r2SCAN predicts that Sr2Rh5Ga4 (space group Fmmm) has an average partial charge on strontium by Bader partitioning of 1.42 e, an average partial charge on rhodium by Bader partitioning of -0.80 e and an average partial charge on gallium by Bader partitioning of 0.29 e. r2SCAN+rVV10 gives C6H16Cl2P2Sn (space group P-1) a CBM effective mass of 1.60 m_0. EAM (force field) predicts that a (11-20)-oriented surface of CoCu5Al (space group R3m) (6.4 Å film) has a surface formation energy of 1.7 J m-2. r2SCAN+rVV10 predicts that cubic TaN(100)/orthorhombic Cu2HgSiS4(010) has a shortest distance across the interface of 2.53 Å and an interface dipole potential of -2.02 eV. r2SCAN+rVV10 gives ordered Mg0.25Hg0.75Cl2 (space group R-3m) an avg. Bader vol. (Mg) of 5.6 Å^3, an avg. Bader vol. (Hg) of 19.5 Å^3 and an avg. Bader vol. (Cl) of 28.8 Å^3. r2SCAN gives CsBa7Ni9Ru3Zn4GeAs15 (space group Pmm2) a magnetization M of 0.0 μB per atom. r2SCAN gives Li2PdF6 (space group P4_2/mnm) a position of the strongest Raman peak of 576 1/cm, a percentage share of the strongest Raman line in the spectrum's area of 36, a scattering efficiency of the most intense Raman band of 450 ×10⁻⁹ per cm per sr, a sum of the scattering efficiencies of all Raman lines of 1200 ×10⁻⁹ per cm per sr and an average electronic permittivity εel of 2.79. r2SCAN+U+rVV10 predicts that Rb2KTiCl6 (space group Immm) has a density of states effective mass for electrons of 3.1 m_0, a 300 K effective density of conduction-band states NC of 1.4e+20 cm⁻³, an energy difference from the first conduction band to the next with the same spin of 0.02 eV, an exchange splitting between the conduction band minima of the two spin channels of 0.62 eV, a hole eff. mass of 5.9 m_0 and an effective hole mass for density of states calculations of 3.1 m_0.